compound; theory; result
Mo₅Si₃(110)/PrCuS₂(001) interface; r²SCAN+rVV10; "closest atomic contact across the interface 2.21 Å; dipole-induced potential shift at the interface 0.0679 eV"
YPd₃(111)/hexagonal BN(0001) interface; r²SCAN+rVV10; "closest atomic contact across the interface 2.93 Å; dipole-induced potential shift at the interface 1.13 eV"
BaPd(010)/TlSbTe₂(10-14) interface; r²SCAN+rVV10; "closest atomic contact across the interface 3.57 Å; dipole-induced potential shift at the interface -1.88 eV"
trigonal GeO₂(10-10)/Ba₃MgNb₂O₉(0001) interface; r²SCAN+rVV10; "closest atomic contact across the interface 1.77 Å; dipole-induced potential shift at the interface 4.05 eV"
Al(111)/Ba₂Bi₂O₅(100) interface; r²SCAN+rVV10; "closest atomic contact across the interface 1.83 Å; dipole-induced potential shift at the interface 0.92 eV"
MgAl₂O₄(100)/MgO(100) interface; r²SCAN+rVV10; closest atomic contact across the interface 1.87 Å
ScGe(001)/AlN(10-10) interface; r²SCAN+rVV10; "closest atomic contact across the interface 2.13 Å; dipole-induced potential shift at the interface 0.113 eV"
trigonal SiO₂(10-10)/TiO₂(110) (P4₂/mnm) interface, coincidence cell 3; r²SCAN+rVV10; closest atomic contact across the interface 1.62 Å